First-principles data

Crystal & Space group & Functional & Result \\
\hline
gold sesquioxide & Fdd2, no. 43 & r²SCAN & conventional cell volume 530.0 Å³; number of formula units Z 8; volume per atom 13.25 Å³ \\
HfTi$_{5}$CN$_{5}$ & P3m1, no. 156 & HSE06 & conventional cell volume 117.7 Å³; number of formula units Z 1; volume per atom 9.808 Å³ \\
Sn$_{2}$AuPt$_{9}$ & P4/mmm, no. 123 & PBEsol & unit cell volume (12 atoms) 190.5 Å³ \\
Rh$_{2}$Te$_{6}$O$_{15}$ & R$\bar{3}$, no. 148 & HSE06+D3 & volume of the conventional unit cell (hexagonal axes) 1863 Å³; number of formula units Z 6 \\
Sn$_{3}$SiGe$_{4}$ & Cm, no. 8 & GFN1-xTB (tight binding) & unit-cell volume (16 atoms) 429.8 Å³ \\
TiLiO$_{2}$ & I4$_{1}$/amd, no. 141 & PBE & unit-cell volume 140.7 Å³; number of formula units Z 4; volume per atom 8.794 Å³ \\
Y$_{3}$Lu$_{2}$Si$_{3}$ & P6$_{3}$/mcm, no. 193 & r²SCAN & cell volume V 378.6 Å³; number of formula units Z 2 \\
In$_{4}$N$_{3}$P & Pm, no. 6 & PET-OMat-S (machine-learned potential) & cell volume V (8 atoms) 147.0 Å³; volume per atom 18.37 Å³ \\